DFT results

| crystal | space group | functional | result |
|---|---|---|---|
| SiC | P2<sub>1</sub> | GFN1-xTB (tight binding) | unit cell volume (12 atoms) 138.7 Å³; volume per atom 11.56 Å³ |
| Y<sub>3</sub>GaN | Pm-3m | vdW-DF-cx | unit-cell volume 104.7 Å³; number of atoms in the cell 5; volume per atom 20.95 Å³ |
| HfSnSiGeO<sub>8</sub> | I-4m2 | DFT-PBEsol | unit cell volume (Z = 2) 266.5 Å³; volume per atom 11.11 Å³ |
| TaNbC | P-1 | DFT-PBEsol | volume of the conventional unit cell (Z = 2) 82.30 Å³ |
| La<sub>3</sub>AgSn<sub>3</sub> | C2/m | DFT-r2SCAN | unit cell volume 833.8 Å³; number of atoms in the cell 28 |
| InGa<sub>5</sub>P<sub>3</sub>As<sub>3</sub> | Pm | DFT-PBEsol | conventional cell volume (Z = 1) 266.5 Å³ |
| MgZr<sub>5</sub>Al<sub>3</sub> | P6<sub>3</sub>/mcm | DFT-r2SCAN | unit cell volume (18 atoms) 364.5 Å³ |
| La<sub>7</sub>Bi<sub>3</sub>N<sub>2</sub> | Cmmm | DFT-PBEsol | volume of the unit cell 643.0 Å³; number of formula units Z 2 |
| Mg<sub>2</sub>GeSe<sub>4</sub> | Fd-3m | SevenNet-0 (machine-learned potential) | unit cell volume 1341 Å³; number of formula units Z 8 |
| Na<sub>2</sub>TaVSe<sub>4</sub> | P-6m2 | DFT-r2SCAN | cell volume (Z = 1) 161.6 Å³ |
| CsLi2As | R-3m | DFT-r2SCAN | volume of the conventional unit cell (hexagonal axes, Z = 3) 327.4 Å³ |
| MgZn<sub>2</sub>O<sub>3</sub> | P3m1 | MACE-MPA-0 (machine-learned potential) | unit cell volume 147.9 Å³; number of formula units Z 2; volume per atom 12.32 Å³ |
| ordered LiMgAs<sub>0.75</sub>P<sub>0.25</sub> | P-43m | DFT-PBEsol | unit cell volume (12 atoms) 227.7 Å³ |
| Ta5B6 | Cmmm | DFT-r2SCAN | unit cell volume (Z = 2) 234.1 Å³ |
| Co<sub>2</sub>VO<sub>4</sub> | Cm | r²SCAN+U | unit cell volume (Z = 4) 295.7 Å³ |
| SbAl<sub>7</sub>P<sub>2</sub>As<sub>6</sub> | Pm | PET-OMAD-S (machine-learned potential) | unit cell volume 368.8 Å³; number of atoms in the cell 16; volume per atom 23.05 Å³ |
| KSn<sub>2</sub>MoF<sub>8</sub> | P-1 | r²SCAN+U | unit-cell volume 198.1 Å³; number of atoms in the cell 12; volume per atom 16.51 Å³ |
| CuC<sub>4</sub>N<sub>3</sub> | Fdd2 | DFT-r2SCAN | unit cell volume (Z = 8) 1411 Å³; volume per atom 22.04 Å³ |
| LaBiAl<sub>2</sub>O<sub>6</sub> | R32 | DFT-PBE | unit cell volume (hexagonal axes, 30 atoms) 332.6 Å³ |
| ZrAl | P4/mmm | DFT (LDA) | conventional cell volume 36.75 Å³; number of atoms in the cell 2 |
| Cu<sub>3</sub>Ti | Fm-3m | DFT-PBEsol | volume of the unit cell (Z = 4) 198.8 Å³ |
| Ba2Pd2LiAgZn2 | Pm | AM05 | cell volume 191.2 Å³; number of atoms in the cell 8 |
| Co3Fe2Ni | Pmm2 | DFT-PBEsol | volume of the conventional unit cell 64.12 Å³; number of atoms in the cell 6 |
| NbSe | P-6m2 | r²SCAN+rVV10 | unit-cell volume (Z = 1) 35.38 Å³; volume per atom 17.69 Å³ |
| Cs2NiTeO6 | P-3m1 | SG4 | volume of the unit cell 183.8 Å³; number of formula units Z 1; volume per atom 18.38 Å³ |
| Ca3Os2Ga2Si4 | Immm | DFT-r2SCAN | unit cell volume 424.2 Å³; number of atoms in the cell 22 |
| Sc<sub>4</sub>AsSe<sub>4</sub> | C2/m | DFT (LDA) | volume of the conventional unit cell (18 atoms) 378.5 Å³; volume per atom 21.03 Å³ |
| Ti4Co3IrBi4 | P-43m | DFT-PBEsol | cell volume V (Z = 1) 219.0 Å³ |
| Ba<sub>3</sub>In<sub>2</sub>O<sub>5</sub>ClF | I4mm | DFT-r2SCAN | unit cell volume 447.8 Å³; number of formula units Z 2 |
| HfReSi | P-62m | PET-OMAD-S (machine-learned potential) | unit cell volume 139.3 Å³; number of formula units Z 3 |
| Ti<sub>2</sub>Pt<sub>3</sub>Se<sub>10</sub> | P-3m1 | PBE+D3(BJ) | conventional cell volume 308.5 Å³; number of formula units Z 1; volume per atom 20.57 Å³ |
| Zr<sub>2</sub>Au | I4/mmm | DFT-r2SCAN | unit cell volume (Z = 2) 126.8 Å³ |